First-principles data

When the point defect V_O⁰ in tetragonal SrCu2O4 [I4_1/a] (at the O-rich extreme) is calculated with r2SCAN, the formation energy of the unrelaxed defect is 2.61 eV and the Δμ_tot is 2 μB.